- BeGa2Se4 (I-42m, no. 121): r2SCAN+rVV10 cell volume (14 atoms) 310.7 Å³
- TaGeC2 (P63mc): DFT (PBE) cell volume (Z = 2) 107.5 Å³
- MgNiAl5 (P2/m, no. 10): DFT (r2SCAN) cell volume 452.2 Å³, number of atoms in the cell 28
- SnHfO4 (Cmmm, no. 65): DFT (PBEsol) cell volume (12 atoms) 147.7 Å³, volume per atom 12.31 Å³
- K2AgGaH6 (Fm-3m, no. 225): MACE-MPA-0 (machine-learned potential) cell volume (40 atoms) 497.5 Å³
- In5P2As3 (R3m): DFT (PBEsol) cell volume (hexagonal axes) 810.9 Å³, number of formula units Z 3, volume per atom 27.03 Å³
- MgCuO2 (Cmme, no. 67): hybrid DFT (HSE06) cell volume 151.6 Å³, number of formula units Z 4
- Al2GaB3N3As3 (P-62m, no. 189): MACE-MPA-0+D3(BJ) (machine-learned potential) (remark: doubtful: it relaxed to a cell whose proportions differ from the given one's by over 8%) cell volume (12 atoms) 170.5 Å³
- NbBr3 (P6_3/mcm, no. 193): r2SCAN+rVV10 cell volume (Z = 2) 232.9 Å³
- Ga4Bi2AsSb (P3m1): hybrid DFT (HSE06) cell volume 231.2 Å³, number of atoms in the cell 8
- MgAu4Sn5 (C2/m, no. 12): DFT (r2SCAN) cell volume (Z = 4) 941.2 Å³, volume per atom 23.53 Å³
- LaRuGaGe2 (Imm2, no. 44): DFT (r2SCAN) cell volume (10 atoms) 201.3 Å³
- Zr2NbRh2 (Immm, no. 71): DFT (PBEsol) cell volume (10 atoms) 184.3 Å³
- Al5PtNi2 (I4/mmm, no. 139): HSEsol cell volume 208.4 Å³, number of atoms in the cell 16
- CuMnO2 (C2/m): DFT (PBEsol) (remark: not the ground state) cell volume 90.54 Å³, number of formula units Z 2
- CsMoSO6 (P312, no. 149): DFT (r2SCAN) cell volume (9 atoms) 141.8 Å³